We ran HSE06 with spin–orbit coupling on electron transport in monoclinic YAgMgTe$_{3}$ [P2$_{1}$/m] and found that its Seebeck coefficient at 900 K (doping 1e+18 per cm³) is -503 μV/K, its Seebeck coefficient at 900 K (doping 1e+19 per cm³) is -337 μV/K and its Seebeck coefficient at 900 K (doping 1e+20 per cm³) is -151 μV/K.
We ran r²SCAN with spin–orbit coupling on electron transport in tetragonal yttrium oxyfluoride and found that its Seebeck coefficient at 900 K (doping 1e+18 per cm³) is -806 μV/K, its Seebeck coefficient at 900 K (doping 1e+19 per cm³) is -608 μV/K, its Seebeck coefficient at 900 K (doping 1e+20 per cm³) is -412 μV/K and its Seebeck coefficient at 900 K (doping 1e+21 per cm³) is -228 μV/K.
We ran HSE06 with spin–orbit coupling on electron transport in Zr$_{3}$AlC$_{2}$ MAX phase and found that its Seebeck coefficient at 900 K (doping 1e+21 per cm³) is 12 μV/K.
When electron transport in monoclinic ordered SnTe$_{0.25}$S$_{0.75}$ [Pm] is calculated with r²SCAN with spin–orbit coupling (remark: The undoped crystal's own electrons and holes change the coefficient by 10 μV/K or more up to 10¹⁸ per cm³ at 600 K and up to 10¹⁹ at 900 K, and the second set's often at heavier doping and lower temperature too. Those values hang on the gap, and on giving electrons and holes the same relaxation time. r2SCAN usually makes a gap too narrow. HSE06 gives these bands a gap of 0.66 eV), the Seebeck coefficient at 900 K (doping 1e+18 per cm³) is -48 μV/K, the Seebeck coefficient at 900 K (doping 1e+19 per cm³) is -362 μV/K, the Seebeck coefficient at 900 K (doping 1e+20 per cm³) is -282 μV/K and the Seebeck coefficient at 900 K (doping 1e+21 per cm³) is -134 μV/K.
When electrons in MgCd2S3 [Imm2] is calculated with r²SCAN with spin–orbit coupling, the Seebeck coefficient at 900 K (doping 1e+18 per cm³) is -443 μV/K, the Seebeck coefficient at 900 K (doping 1e+19 per cm³) is -250 μV/K and the Seebeck coefficient at 900 K (doping 1e+20 per cm³) is -95 μV/K.
When hole carriers in cubic TiIrZnAl [F-43m] is calculated with HSE06 with spin–orbit coupling, the Seebeck coefficient at 900 K (doping 1e+18 per cm³) is 159 μV/K, the Seebeck coefficient at 900 K (doping 1e+19 per cm³) is 396 μV/K, the Seebeck coefficient at 900 K (doping 1e+20 per cm³) is 392 μV/K and the Seebeck coefficient at 900 K (doping 1e+21 per cm³) is 217 μV/K.
We ran HSE06 with spin–orbit coupling on electron transport in monoclinic NbSe$_{2}$Br$_{2}$ [C2/m] and found that its Seebeck coefficient at 900 K (doping 1e+18 per cm³) is -758 μV/K, its Seebeck coefficient at 900 K (doping 1e+19 per cm³) is -560 μV/K, its Seebeck coefficient at 900 K (doping 1e+20 per cm³) is -361 μV/K and its Seebeck coefficient at 900 K (doping 1e+21 per cm³) is -158 μV/K.
We ran HSE06 with spin–orbit coupling on hole carriers in monoclinic InAs$_{3}$O$_{9}$ [Cc] and found that its Seebeck coefficient at 900 K (doping 1e+18 per cm³) is 780 μV/K, its Seebeck coefficient at 900 K (doping 1e+19 per cm³) is 582 μV/K, its Seebeck coefficient at 900 K (doping 1e+20 per cm³) is 384 μV/K and its Seebeck coefficient at 900 K (doping 1e+21 per cm³) is 188 μV/K.
When hole carriers in tetragonal cadmium germanium nitride [I-42d] is calculated with r²SCAN with spin–orbit coupling (remark: The undoped crystal's own electrons and holes change the coefficient by 10 μV/K or more up to 10¹⁸ per cm³ at 900 K, and the second set's often at heavier doping and lower temperature too. Those values hang on the gap, and on giving electrons and holes the same relaxation time. r2SCAN usually makes a gap too narrow. HSE06 gives these bands a gap of 2.03 eV), the Seebeck coefficient at 900 K (doping 1e+18 per cm³) is 806 μV/K, the Seebeck coefficient at 900 K (doping 1e+19 per cm³) is 644 μV/K, the Seebeck coefficient at 900 K (doping 1e+20 per cm³) is 446 μV/K and the Seebeck coefficient at 900 K (doping 1e+21 per cm³) is 250 μV/K.
When electron transport in β-indium monoselenide [P6$_{3}$/mmc] is calculated with r²SCAN with spin–orbit coupling, the Seebeck coefficient at 900 K (doping 1e+18 per cm³) is -375 μV/K and the Seebeck coefficient at 900 K (doping 1e+19 per cm³) is -194 μV/K.
When electrons in Ba3W2O9 [R-3m] is calculated with HSE06 with spin–orbit coupling, the Seebeck coefficient at 900 K (doping 1e+18 per cm³) is -684 μV/K, the Seebeck coefficient at 900 K (doping 1e+19 per cm³) is -487 μV/K, the Seebeck coefficient at 900 K (doping 1e+20 per cm³) is -294 μV/K and the Seebeck coefficient at 900 K (doping 1e+21 per cm³) is -138 μV/K.
When hole carriers in tetragonal Ba$_{2}$WS$_{5}$ [I4mm] is calculated with r²SCAN with spin–orbit coupling (remark: The undoped crystal's own electrons and holes change the coefficient by 10 μV/K or more up to 10¹⁸ per cm³ at 600 K and up to 10¹⁹ at 900 K, and the second set's often at heavier doping and lower temperature too. Those values hang on the gap, and on giving electrons and holes the same relaxation time. r2SCAN usually makes a gap too narrow. HSE06 gives these bands a gap of 1.20 eV), the Seebeck coefficient at 900 K (doping 1e+18 per cm³) is 108 μV/K, the Seebeck coefficient at 900 K (doping 1e+19 per cm³) is 411 μV/K, the Seebeck coefficient at 900 K (doping 1e+20 per cm³) is 284 μV/K and the Seebeck coefficient at 900 K (doping 1e+21 per cm³) is 132 μV/K.